First-principles data

Sr2ZrIrO6 (space group Fm-3m, #225) by r2SCAN -> strontium 4d density of states at the Fermi energy per eV per strontium atom 0.044, zirconium 4d density of states at the Fermi energy per eV per zirconium atom 0.034, iridium 5d density of states at the Fermi energy per eV per iridium atom 1.77, oxygen 2p density of states at the Fermi energy per eV per oxygen atom 0.18
Y2PdAl3 (space group P63/mmc) by r2SCAN -> yttrium 4d density of states at the Fermi energy per eV per yttrium atom 1.09, palladium 4d density of states at the Fermi energy per eV per palladium atom 0.31, aluminum 3p density of states at the Fermi energy per eV per aluminum atom 0.27
Ca3Ni2Sn2 (space group Pbcm, #57) by r2SCAN -> calcium 3d density of states at the Fermi energy per eV per calcium atom 0.23, nickel 3d density of states at the Fermi energy per eV per nickel atom 0.50, tin 5s density of states at the Fermi energy per eV per tin atom 0.020, tin 5p density of states at the Fermi energy per eV per tin atom 0.46
LaScNi10 (space group Pmmm) by r2SCAN -> lanthanum 5d density of states at the Fermi energy per eV per lanthanum atom 0.26, lanthanum 4f density of states at the Fermi energy per eV per lanthanum atom 0.046, scandium 3d density of states at the Fermi energy per eV per scandium atom 0.29, nickel 3d density of states at the Fermi energy per eV per nickel atom 0.68
Rb3Mn2Cl8 (space group C2/m, #12) by r2SCAN+U+rVV10 -> manganese 3d density of states at the Fermi energy per eV per manganese atom 0.60, chlorine 3p density of states at the Fermi energy per eV per chlorine atom 0.34
Sc4Ru3Ge (space group R-3m, #166) by r2SCAN -> scandium 3d density of states at the Fermi energy per eV per scandium atom 0.43, ruthenium 4d density of states at the Fermi energy per eV per ruthenium atom 0.30, germanium 4s density of states at the Fermi energy per eV per germanium atom 0.029, germanium 4p density of states at the Fermi energy per eV per germanium atom 0.19
Ta6W5Ir (space group Immm, #71) by r2SCAN -> tantalum 5d density of states at the Fermi energy per eV per tantalum atom 0.26, tungsten 5d density of states at the Fermi energy per eV per tungsten atom 0.46, iridium 5d density of states at the Fermi energy per eV per iridium atom 0.25
ZrNi4Ir (space group F-43m, #216) by r2SCAN -> zirconium 4d density of states at the Fermi energy per eV per zirconium atom 0.33, nickel 3d density of states at the Fermi energy per eV per nickel atom 0.63, iridium 5d density of states at the Fermi energy per eV per iridium atom 0.83
Pd6In2B (space group P4/mmm, #123) by r2SCAN -> palladium 4d density of states at the Fermi energy per eV per palladium atom 0.30, indium 5s density of states at the Fermi energy per eV per indium atom 0.030, indium 5p density of states at the Fermi energy per eV per indium atom 0.45, boron 2p density of states at the Fermi energy per eV per boron atom 0.31
Ba2MnNbS6 (space group Fm-3m, #225) by r2SCAN -> barium 5d density of states at the Fermi energy per eV per barium atom 0.026, manganese 3d density of states at the Fermi energy per eV per manganese atom 0.37, niobium 4d density of states at the Fermi energy per eV per niobium atom 0.10, sulfur 3p density of states at the Fermi energy per eV per sulfur atom 0.38
SrLaAgZn (space group F-43m, #216) by r2SCAN -> strontium 4d density of states at the Fermi energy per eV per strontium atom 0.60, lanthanum 5d density of states at the Fermi energy per eV per lanthanum atom 1.25, lanthanum 4f density of states at the Fermi energy per eV per lanthanum atom 0.14, silver 4d density of states at the Fermi energy per eV per silver atom 0.059, zinc 3d density of states at the Fermi energy per eV per zinc atom 0.007
HfVInC (space group P-6m2, #187) by r2SCAN -> hafnium 5d density of states at the Fermi energy per eV per hafnium atom 0.32, vanadium 3d density of states at the Fermi energy per eV per vanadium atom 0.75, indium 5s density of states at the Fermi energy per eV per indium atom 0.016, indium 5p density of states at the Fermi energy per eV per indium atom 0.13, carbon 2p density of states at the Fermi energy per eV per carbon atom 0.045
Co2Se (space group Cmcm, #63) by r2SCAN+rVV10 -> cobalt 3d density of states at the Fermi energy per eV per cobalt atom 0.83, selenium 4p density of states at the Fermi energy per eV per selenium atom 0.46
Mg6Ga5N (space group R-3c, #167) by r2SCAN -> gallium 4s density of states at the Fermi energy per eV per gallium atom 0.055, gallium 4p density of states at the Fermi energy per eV per gallium atom 0.38, nitrogen 2p density of states at the Fermi energy per eV per nitrogen atom 0.085
CrCo2Ni6 (space group Fmmm) by r2SCAN -> chromium 3d density of states at the Fermi energy per eV per chromium atom 0.68, cobalt 3d density of states at the Fermi energy per eV per cobalt atom 0.92, nickel 3d density of states at the Fermi energy per eV per nickel atom 0.66
TaPdAl (space group I4mm, #107) by r2SCAN -> tantalum 5d density of states at the Fermi energy per eV per tantalum atom 0.46, palladium 4d density of states at the Fermi energy per eV per palladium atom 0.29, aluminum 3p density of states at the Fermi energy per eV per aluminum atom 0.13
Ba2Pt4CuZn3 (space group P-4m2) by r2SCAN -> barium 5d density of states at the Fermi energy per eV per barium atom 0.25, platinum 5d density of states at the Fermi energy per eV per platinum atom 0.15, copper 3d density of states at the Fermi energy per eV per copper atom 0.13, zinc 3d density of states at the Fermi energy per eV per zinc atom 0.006
Ti3Ir2Si3 (space group Cmcm) by r2SCAN -> titanium 3d density of states at the Fermi energy per eV per titanium atom 1.11, iridium 5d density of states at the Fermi energy per eV per iridium atom 0.40, silicon 3p density of states at the Fermi energy per eV per silicon atom 0.12
Co5Pt7 (space group Cm) by r2SCAN -> cobalt 3d density of states at the Fermi energy per eV per cobalt atom 0.65, platinum 5d density of states at the Fermi energy per eV per platinum atom 0.44
Y2Hf3Ge4 (space group P41212) by r2SCAN -> yttrium 4d density of states at the Fermi energy per eV per yttrium atom 0.74, hafnium 5d density of states at the Fermi energy per eV per hafnium atom 1.02, germanium 4s density of states at the Fermi energy per eV per germanium atom 0.009, germanium 4p density of states at the Fermi energy per eV per germanium atom 0.096
TiMo (space group Imma, #74) by r2SCAN -> titanium 3d density of states at the Fermi energy per eV per titanium atom 1.07, molybdenum 4d density of states at the Fermi energy per eV per molybdenum atom 0.84
CaYbZn4 (space group Imm2, #44) by r2SCAN -> calcium 3d density of states at the Fermi energy per eV per calcium atom 0.52, ytterbium 5d density of states at the Fermi energy per eV per ytterbium atom 0.85, ytterbium 4f density of states at the Fermi energy per eV per ytterbium atom 1.00, zinc 3d density of states at the Fermi energy per eV per zinc atom 0.006
Ca4MgIr (space group C2/c, #15) by r2SCAN -> calcium 3d density of states at the Fermi energy per eV per calcium atom 0.46, iridium 5d density of states at the Fermi energy per eV per iridium atom 0.18
La2Au4ZnGa3 (space group P-4m2, #115) by r2SCAN -> lanthanum 5d density of states at the Fermi energy per eV per lanthanum atom 1.04, lanthanum 4f density of states at the Fermi energy per eV per lanthanum atom 0.10, gold 5d density of states at the Fermi energy per eV per gold atom 0.11, zinc 3d density of states at the Fermi energy per eV per zinc atom 0.009, gallium 4s density of states at the Fermi energy per eV per gallium atom 0.037, gallium 4p density of states at the Fermi energy per eV per gallium atom 0.56
Ca2Cu3Ge (space group P63/mmc, #194) by r2SCAN -> calcium 3d density of states at the Fermi energy per eV per calcium atom 0.56, copper 3d density of states at the Fermi energy per eV per copper atom 0.10, germanium 4s density of states at the Fermi energy per eV per germanium atom 0.028, germanium 4p density of states at the Fermi energy per eV per germanium atom 0.37
SrY5Bi6 (space group C2/m, #12) by r2SCAN+rVV10 -> strontium 4d density of states at the Fermi energy per eV per strontium atom 0.13, yttrium 4d density of states at the Fermi energy per eV per yttrium atom 0.14, bismuth 6s density of states at the Fermi energy per eV per bismuth atom 0.002, bismuth 6p density of states at the Fermi energy per eV per bismuth atom 0.28
Y3Mg3Ir2Al (space group P-62m, #189) by r2SCAN -> yttrium 4d density of states at the Fermi energy per eV per yttrium atom 0.72, iridium 5d density of states at the Fermi energy per eV per iridium atom 0.30, aluminum 3p density of states at the Fermi energy per eV per aluminum atom 0.73
YHfRh (space group Imma, #74) by r2SCAN -> yttrium 4d density of states at the Fermi energy per eV per yttrium atom 0.83, hafnium 5d density of states at the Fermi energy per eV per hafnium atom 0.99, rhodium 4d density of states at the Fermi energy per eV per rhodium atom 0.25
BaMgIn2Sn (space group Imm2) by r2SCAN -> barium 5d density of states at the Fermi energy per eV per barium atom 0.24, indium 5s density of states at the Fermi energy per eV per indium atom 0.069, indium 5p density of states at the Fermi energy per eV per indium atom 0.24, tin 5s density of states at the Fermi energy per eV per tin atom 0.067, tin 5p density of states at the Fermi energy per eV per tin atom 0.20
Na2LiPt2O6 (space group C2/m) by r2SCAN -> platinum 5d density of states at the Fermi energy per eV per platinum atom 1.19, oxygen 2p density of states at the Fermi energy per eV per oxygen atom 0.54
Ta4Nb2C5 (space group C2/m) by r2SCAN -> tantalum 5d density of states at the Fermi energy per eV per tantalum atom 0.45, niobium 4d density of states at the Fermi energy per eV per niobium atom 0.53, carbon 2p density of states at the Fermi energy per eV per carbon atom 0.12
NaNiUS3 (space group Cmcm, #63) by r2SCAN -> nickel 3d density of states at the Fermi energy per eV per nickel atom 0.51, uranium 6d density of states at the Fermi energy per eV per uranium atom 0.10, uranium 5f density of states at the Fermi energy per eV per uranium atom 0.88, sulfur 3p density of states at the Fermi energy per eV per sulfur atom 0.070